First-principles data

CaH2 in Fm-3m by r²SCAN -> unit cell volume 159.3 Å³, number of atoms in the cell 12
Co3Si2 in R-3m by r²SCAN -> conventional cell volume (hexagonal axes, Z = 6) 351.1 Å³, volume per atom 11.70 Å³
CuAg in Pmmn by GGA-PBEsol -> cell volume (Z = 2) 56.75 Å³
Co5CuAl4 in P4/mmm by GGA-PBEsol -> unit cell volume 111.5 Å³, number of formula units Z 1
Ni4PtAl5 in P4/mmm by HSE06 -> unit-cell volume 122.9 Å³, number of formula units Z 1, volume per atom 12.29 Å³
Lu2GeSe in R-3m by HSE06 -> unit cell volume (hexagonal axes, Z = 3) 284.4 Å³
CoAu5 in P4/mmm by r²SCAN -> unit-cell volume (Z = 1) 99.70 Å³
La3Pd3Sn2 in Cmcm by r²SCAN -> unit cell volume 803.8 Å³, number of atoms in the cell 32, volume per atom 25.12 Å³
InAl2SbAs2 in Cm by r²SCAN -> unit cell volume 320.0 Å³, number of formula units Z 2
YAlPAs in R3m by r2SCAN+D3(BJ)-ATM -> conventional cell volume (hexagonal axes) 636.8 Å³, number of atoms in the cell 24
YGa2N3 in Immm by rev-vdW-DF2 -> conventional cell volume (12 atoms) 139.1 Å³
NiCu5Au6 in Immm by r²SCAN -> conventional cell volume (24 atoms) 346.1 Å³, volume per atom 14.42 Å³
LaCuO3 in R-3c by SevenNet-l3i5 (machine-learned potential) -> cell volume V (hexagonal axes) 353.8 Å³, number of atoms in the cell 30
Er2OS2 in P21/c by r²SCAN -> conventional cell volume 372.4 Å³, number of formula units Z 4, volume per atom 18.62 Å³
WGaCl6 in F-43m by WC -> volume of the unit cell (32 atoms) 841.7 Å³, volume per atom 26.30 Å³
Sb2Te3 in P-3m1 by HSE06+D3 -> cell volume V (5 atoms) 164.9 Å³